Within r2SCAN+rVV10, monoclinic Ba2GeSbAs (P2_1/m) is found to have a B/G of 3.51, a speed of longitudinal sound waves of 2.68 km/s, a transverse elastic wave velocity v_t of 1.22 km/s, an average acoustic velocity of 1.37 km/s, a Debye temperature of 124 K and an amorphous limit of the lattice thermal conductivity of 0.26 W/(m·K).
Within r²SCAN, rhombohedral HoCo12B6 (R-3m) (remark: metallic, and in good metals electrons carry most of the heat) is found to have a B/G of 1.87, a speed of longitudinal sound waves of 6.66 km/s, a transverse elastic wave velocity v_t of 3.72 km/s, an average acoustic velocity of 4.14 km/s, a Debye temperature of 578 K and an amorphous limit of the lattice thermal conductivity of 1.7 W/(m·K).
orthorhombic CuHgSI (Pna2_1) was studied in r2SCAN+rVV10, where its B/G equals 3.08, its speed of longitudinal sound waves equals 2.92 km/s, its transverse elastic wave velocity v_t equals 1.39 km/s, its average acoustic velocity equals 1.56 km/s, its Debye temperature equals 158 K and its amorphous limit of the lattice thermal conductivity equals 0.36 W/(m·K).
Within r²SCAN, monoclinic RuAsSe (P2_1/c) is found to have a B/G of 1.47, a speed of longitudinal sound waves of 5.97 km/s, a transverse elastic wave velocity v_t of 3.57 km/s, an average acoustic velocity of 3.95 km/s, a Debye temperature of 451 K and an amorphous limit of the lattice thermal conductivity of 1.1 W/(m·K).
Within r2SCAN+rVV10, triclinic BaSbSe2F (P-1) is found to have a B/G of 1.83, a speed of longitudinal sound waves of 2.95 km/s, a transverse elastic wave velocity v_t of 1.66 km/s, an average acoustic velocity of 1.85 km/s, a Debye temperature of 183 K and an amorphous limit of the lattice thermal conductivity of 0.39 W/(m·K).
ZrTa5C5 (C2/m) was studied in r²SCAN (remark: metallic, and in good metals electrons carry most of the heat), where its B/G equals 1.59, its speed of longitudinal sound waves equals 6.35 km/s, its transverse elastic wave velocity v_t equals 3.71 km/s, its average acoustic velocity equals 4.11 km/s, its Debye temperature equals 532 K and its amorphous limit of the lattice thermal conductivity equals 1.4 W/(m·K).
Within r²SCAN, tetragonal BaMg2In2 (I4/mmm) (remark: metallic, and in good metals electrons carry most of the heat) is found to have a B/G of 1.49, a speed of longitudinal sound waves of 3.88 km/s, a transverse elastic wave velocity v_t of 2.31 km/s, an average acoustic velocity of 2.56 km/s, a Debye temperature of 246 K and an amorphous limit of the lattice thermal conductivity of 0.49 W/(m·K).
Within r2SCAN+rVV10, monoclinic C5H10N2O6 (P2_1) is found to have a B/G of 3.63, a speed of longitudinal sound waves of 3.69 km/s, a transverse elastic wave velocity v_t of 1.65 km/s, an average acoustic velocity of 1.87 km/s, a Debye temperature of 272 K and an amorphous limit of the lattice thermal conductivity of 0.93 W/(m·K).
Within r²SCAN, monoclinic Sr3Mg2Sn4 (C2/m) (remark: metallic, and in good metals electrons carry most of the heat) is found to have a B/G of 1.44, a speed of longitudinal sound waves of 3.97 km/s, a transverse elastic wave velocity v_t of 2.38 km/s, an average acoustic velocity of 2.63 km/s, a Debye temperature of 250 K and an amorphous limit of the lattice thermal conductivity of 0.49 W/(m·K).
Within r²SCAN, monoclinic CdSeO4·H2O (P2_1/c) is found to have a B/G of 1.89, a speed of longitudinal sound waves of 3.76 km/s, a transverse elastic wave velocity v_t of 2.10 km/s, an average acoustic velocity of 2.34 km/s, a Debye temperature of 307 K and an amorphous limit of the lattice thermal conductivity of 0.86 W/(m·K).
tetragonal La2RhPt3Ga4 (P-4m2) was studied in r²SCAN (remark: metallic, and in good metals electrons carry most of the heat), where its B/G equals 3.89, its speed of longitudinal sound waves equals 4.03 km/s, its transverse elastic wave velocity v_t equals 1.77 km/s, its average acoustic velocity equals 1.99 km/s, its Debye temperature equals 221 K and its amorphous limit of the lattice thermal conductivity equals 0.59 W/(m·K).
Within r²SCAN, tetragonal Nb4GaAl (P4/mcc) (remark: metallic, and in good metals electrons carry most of the heat) is found to have a B/G of 1.63, a speed of longitudinal sound waves of 6.43 km/s, a transverse elastic wave velocity v_t of 3.74 km/s, an average acoustic velocity of 4.15 km/s, a Debye temperature of 478 K and an amorphous limit of the lattice thermal conductivity of 1.2 W/(m·K).
Within r²SCAN, trigonal AgAsF6 (P-31c) is found to have a B/G of 3.03, a speed of longitudinal sound waves of 2.31 km/s, a transverse elastic wave velocity v_t of 1.11 km/s, an average acoustic velocity of 1.24 km/s, a Debye temperature of 153 K and an amorphous limit of the lattice thermal conductivity of 0.43 W/(m·K).
Na3BiO4 (P2/c) was studied in r²SCAN, where its B/G equals 1.52, its speed of longitudinal sound waves equals 4.85 km/s, its transverse elastic wave velocity v_t equals 2.87 km/s, its average acoustic velocity equals 3.18 km/s, its Debye temperature equals 403 K and its amorphous limit of the lattice thermal conductivity equals 1.1 W/(m·K).
rhombohedral ZrNb(PO4)3 (R3c) was studied in r²SCAN, where its B/G equals 2.39, its speed of longitudinal sound waves equals 6.91 km/s, its transverse elastic wave velocity v_t equals 3.58 km/s, its average acoustic velocity equals 4.01 km/s, its Debye temperature equals 486 K and its amorphous limit of the lattice thermal conductivity equals 1.3 W/(m·K).
tetragonal IrAu2Zn5 (I4/mmm) was studied in r²SCAN (remark: metallic, and in good metals electrons carry most of the heat), where its B/G equals 3.31, its speed of longitudinal sound waves equals 4.02 km/s, its transverse elastic wave velocity v_t equals 1.86 km/s, its average acoustic velocity equals 2.10 km/s, its Debye temperature equals 255 K and its amorphous limit of the lattice thermal conductivity equals 0.72 W/(m·K).
Within r²SCAN, CoNiP2 (Pmc21) (remark: metallic, and in good metals electrons carry most of the heat) is found to have a B/G of 2.17, a speed of longitudinal sound waves of 6.57 km/s, a transverse elastic wave velocity v_t of 3.51 km/s, an average acoustic velocity of 3.92 km/s, a Debye temperature of 513 K and an amorphous limit of the lattice thermal conductivity of 1.5 W/(m·K).
Within r²SCAN, tetragonal Pb2OF2 (P4_2/nmc) is found to have a B/G of 1.82, a speed of longitudinal sound waves of 2.67 km/s, a transverse elastic wave velocity v_t of 1.51 km/s, an average acoustic velocity of 1.68 km/s, a Debye temperature of 186 K and an amorphous limit of the lattice thermal conductivity of 0.44 W/(m·K).
Within r²SCAN, rhombohedral Ti2Mn3Fe (R-3m) (remark: metallic, and in good metals electrons carry most of the heat) is found to have a B/G of 1.63, a speed of longitudinal sound waves of 6.30 km/s, a transverse elastic wave velocity v_t of 3.66 km/s, an average acoustic velocity of 4.06 km/s, a Debye temperature of 511 K and an amorphous limit of the lattice thermal conductivity of 1.4 W/(m·K).
Within r²SCAN, tetragonal YSc2ZnC (P4/mmm) (remark: metallic, and in good metals electrons carry most of the heat) is found to have a B/G of 1.37, a speed of longitudinal sound waves of 6.45 km/s, a transverse elastic wave velocity v_t of 3.92 km/s, an average acoustic velocity of 4.33 km/s, a Debye temperature of 476 K and an amorphous limit of the lattice thermal conductivity of 1.1 W/(m·K).
Within r2SCAN+rVV10, C12H21N2NaS (P-1) is found to have a B/G of 2.16, a speed of longitudinal sound waves of 3.84 km/s, a transverse elastic wave velocity v_t of 2.06 km/s, an average acoustic velocity of 2.30 km/s, a Debye temperature of 330 K and an amorphous limit of the lattice thermal conductivity of 1.0 W/(m·K).
Within r²SCAN, hexagonal HfTiSbP (P6_3mc) (remark: metallic, and in good metals electrons carry most of the heat) is found to have a B/G of 1.60, a speed of longitudinal sound waves of 5.27 km/s, a transverse elastic wave velocity v_t of 3.08 km/s, an average acoustic velocity of 3.41 km/s, a Debye temperature of 379 K and an amorphous limit of the lattice thermal conductivity of 0.88 W/(m·K).
Within r2SCAN+U, monoclinic Ba(VO)2(HSeO3)2(SeO3)2 (P2_1/c) is found to have a B/G of 1.70, a speed of longitudinal sound waves of 4.35 km/s, a transverse elastic wave velocity v_t of 2.50 km/s, an average acoustic velocity of 2.77 km/s, a Debye temperature of 349 K and an amorphous limit of the lattice thermal conductivity of 0.93 W/(m·K).
orthorhombic ZnGaON (Pca2_1) was studied in r²SCAN, where its B/G equals 2.32, its speed of longitudinal sound waves equals 6.73 km/s, its transverse elastic wave velocity v_t equals 3.52 km/s, its average acoustic velocity equals 3.94 km/s, its Debye temperature equals 518 K and its amorphous limit of the lattice thermal conductivity equals 1.5 W/(m·K).